{"formula": "Ca-Ni-Ga compound CaNiGa2", "sg": "Cmcm", "xc": "r²SCAN", "plasma frequency ωp [eV]": 4.93, "rms band velocity at the Fermi level [×10⁵ m/s]": 6.18, "ρ0 × λ [×10⁻¹⁶ Ω m²]": 13.1, "lowest Drude plasma frequency [eV]": 3.89, "maximum plasma energy ħω_p [eV]": 5.57, "product of bulk resistivity and mean free path (ρ0λ) along the optimal axis [×10⁻¹⁶ Ω m²]": 11.0}
{"formula": "rubidium tetracyanoplatinate", "sg": "Imma", "xc": "r²SCAN", "√⟨u²⟩ per Cartesian component for Rb at 0 K [Å]": 0.058, "√⟨u²⟩ per Cartesian component for Pt at 0 K [Å]": 0.043, "√⟨u²⟩ per Cartesian component for C at 0 K [Å]": 0.070, "√⟨u²⟩ per Cartesian component for N at 0 K [Å]": 0.086}
{"formula": "titanium tantalum niobium boride Ti2Ta2NbB6", "sg": "Cmmm", "xc": "r²SCAN", "mean imaginary part of the interband dielectric function from 800 to 2500 nm": 37}
{"formula": "strontium cobalt palladium oxide SrCoPdO6", "sg": "P-31m", "xc": "r²SCAN", "highest spin moment of any atom [Bohr magnetons]": 1.143}
{"formula": "CdZnTe2", "sg": "R3m", "case": "interstitial H, in the growth that favours it most", "xc": "r2SCAN+rVV10 with HSE06 band edges", "E_form at the VBM (q = +1) [eV]": 1.23, "E_form at the VBM (q = -1) [eV]": 2.96}
{"formula": "sodium lithium beryllium oxide NaLiBe3O4", "sg": "P-1", "xc": "HSE", "theoretical Eg (direct) [eV]": 7.78}
{"formula": "barium strontium rhodium germanide BaSrRh2Ge2", "sg": "P4mm", "xc": "r2SCAN+rVV10", "DOS(EF) [per eV per atom]": 0.51}
{"formula": "Ca4Ni3C5", "sg": "C2/m", "case": "dilute Al solute", "xc": "r²SCAN", "remark": "it replaces Ni; with a chemical potential of -0.28 eV for the replaced atom", "solution enthalpy referenced to the pure solute element [eV]": 0.05}
{"formula": "NbNi3", "sg": "R-3m", "xc": "GGA-PBEsol", "lowest zone-center optical phonon frequency (negative if imaginary) [cm-1]": 111.3}
{"formula": "ε-iron monosilicide", "case": "Fe 2p XPS peak, reference: LaFePO, in space group 129", "xc": "r²SCAN", "binding energy with respect to EF [eV]": 707.00, "core-level binding energy shift [eV]": 0.20, "ΔBE (initial-state contribution) [eV]": 0.19, "final-state contribution to the core-level shift [eV]": 0.02}
{"formula": "Ba-Sc-Pd compound BaScPd", "sg": "P4/nmm", "xc": "r²SCAN", "magnitude of the Sc quadrupole coupling constant [MHz]": 7.36, "highest zero-field quadrupole resonance frequency of the Sc nuclei [MHz]": 1.58, "main component Vzz of the EFG tensor at Pd [×10²¹ V/m²]": -4.97, "Pd quadrupolar asymmetry parameter ηQ": 0.00, "magnitude of the Pd quadrupole coupling constant [MHz]": 79.3, "highest zero-field quadrupole resonance frequency of the Pd nuclei [MHz]": 23.8}
{"formula": "Ag-Zr compound AgZr3", "sg": "I4/mmm", "xc": "PET-MAD-S 1.6 (machine-learned potential)", "lowest zone-center optical phonon frequency (negative if imaginary) [cm-1]": 88.46}